## orthorhombic La3Cu2Sn2(001) surface [#71], La termination above Sn
DFT-r2SCAN results
change in distance of the outermost La atoms from the slab midplane on relaxation: -0.15 Å

## orthorhombic TiMoN2(011) surface [#59], Ti termination above 2 N
DFT-r2SCAN results
change in distance of the outermost Ti atoms from the slab midplane on relaxation: -0.20 Å

## tetragonal MgCo2Si(110) surface [#123], MgCo2Si termination above MgCo2Si
DFT-r2SCAN results
change in distance of the outermost Mg atoms from the slab midplane on relaxation: 0.29 Å
change in distance of the outermost Co atoms from the slab midplane on relaxation: -0.06 Å
change in distance of the outermost Si atoms from the slab midplane on relaxation: 0.01 Å

## tetragonal PrRhGe3(100) surface [#107], PrRhGe3 termination above PrRhGe3
DFT-r2SCAN results
change in distance of the outermost Pr atoms from the slab midplane on relaxation: -0.24 Å
change in distance of the outermost Ge atoms from the slab midplane on relaxation: 0.09 Å
change in distance of the outermost Rh atoms from the slab midplane on relaxation: -0.14 Å